[r²SCAN] Cu₉Au₂Ga (No. 164): cell volume V (Z = 1) = 153.4 Å³
[SevenNet-l3i5 (machine-learned potential)] PtCs₂C₂ (No. 164): cell volume V (5 atoms) = 151.0 Å³, volume per atom = 30.20 Å³
[r2SCAN+D4] LiB20N20 (P2/m): cell volume V (Z = 1) = 347.3 Å³
[revTPSS] Rh₁₇S₁₅ (No. 221): cell volume V (Z = 2) = 969.0 Å³
[GGA-PBE] GdO₂H (No. 11): cell volume V = 94.88 Å³, number of atoms in the cell = 8, volume per atom = 11.86 Å³
[r²SCAN] Ga₄NP₂Sb (No. 115): cell volume V (Z = 1) = 155.7 Å³
[r2SCAN+rVV10] H6TeO6 (P21/c): cell volume V (52 atoms) = 480.5 Å³
[r²SCAN] PtIr₄NiHf₂ (No. 123): cell volume V = 120.2 Å³, number of atoms in the cell = 8
[r²SCAN] Sn₄Hf₂Ba (No. 139): cell volume V = 363.2 Å³, number of formula units Z = 2
[GGA-PBEsol] CoHfGe (No. 62): cell volume V = 176.2 Å³, number of atoms in the cell = 12
[SevenNet-0 (machine-learned potential)] TlBa₂SbO₆ (No. 87): cell volume V (Z = 2) = 311.0 Å³
[rMS-RPBEl] AlZn₂Nb (No. 123): cell volume V (4 atoms) = 60.20 Å³, volume per atom = 15.05 Å³
[PET-OMat-S (machine-learned potential)] AlGaAsSb (No. 25): cell volume V (4 atoms) = 107.3 Å³, volume per atom = 26.83 Å³
[HSE] SnPb₂SSe₂ (No. 44): cell volume V (Z = 2) = 334.1 Å³
[GGA-PBEsol] GaAl₃N₄ (No. 221): cell volume V = 68.66 Å³, number of formula units Z = 1
[SevenNet-l3i5 (machine-learned potential)] ordered CdSe₀.₅Te₀.₅ (No. 160): cell volume V (hexagonal axes, 12 atoms) = 397.3 Å³